[r2SCAN+rVV10] SnSi5 (P21/m, No. 11): volume of the unit cell (12 atoms) = 265.7 Å³
[PBEsol] rock salt CdS: conventional cell volume (Z = 4) = 157.2 Å³
[PBEsol] ZrRuCoGe (P42/mmc, No. 131): unit cell volume = 114.7 Å³, number of formula units Z = 2
[r2SCAN+rVV10] AgBiBr4 (P2/m, No. 10): conventional cell volume = 186.2 Å³, number of formula units Z = 1, volume per atom = 31.04 Å³
[PBE] cubic Laves phase LuAl2 (Fd-3m, No. 227): cell volume (24 atoms) = 467.0 Å³
[r2SCAN] Zr3As4 (I-43d): cell volume = 545.0 Å³, number of atoms in the cell = 28, volume per atom = 19.46 Å³
[r2SCAN] Li2TiSiO5 (P4/nmm, No. 129): cell volume = 181.4 Å³, number of atoms in the cell = 18
[r2SCAN] Ba2ReH7 (Cm, No. 8): unit cell volume = 288.8 Å³, number of atoms in the cell = 20
[optB86b-vdW] Li3Cu6Cl5 (P4/mmm, No. 123): volume of the conventional unit cell (14 atoms) = 225.7 Å³
[rev-vdW-DF2] NCl (P-1) (remark: doubtful): conventional cell volume = 94.23 Å³, number of atoms in the cell = 4
[r2SCAN+U] Zn7Fe22O40 (Cm, No. 8): conventional cell volume (Z = 2) = 1501 Å³
[PBEsol] BeCdSSe (Pmc21): unit-cell volume = 162.5 Å³, number of atoms in the cell = 8